Calculated properties

r2SCAN+U+rVV10 shifted to the HSE06 gap run on trigonal Br6CsNiTl (P312) finished: calculated absorption onset relative to the band gap = 0.19 eV, threshold energy for direct absorption of 10 per micrometer = 3.07 eV, α at 589 nm (direct transitions only) = 0.00 per μm, ideal solar cell efficiency for a 0.5 μm thick absorber with direct absorption only = 6.6 %
r2SCAN shifted to the HSE06 gap run on δ-S3Y2 (P21/m) finished: calculated absorption onset relative to the band gap = 0.72 eV, threshold energy for direct absorption of 10 per micrometer = 3.66 eV, α at 589 nm (direct transitions only) = 0.00 per μm, ideal solar cell efficiency for a 0.5 μm thick absorber with direct absorption only = 4.1 %
r2SCAN shifted to the HSE06 gap + SOC run on tetragonal Bi2CsMg2Na (P4mm) finished: calculated absorption onset relative to the band gap = 0.28 eV, threshold energy for direct absorption of 10 per micrometer = 1.55 eV, α at 589 nm (direct transitions only) = 17 per μm, ideal solar cell efficiency for a 0.5 μm thick absorber with direct absorption only = 0.3 %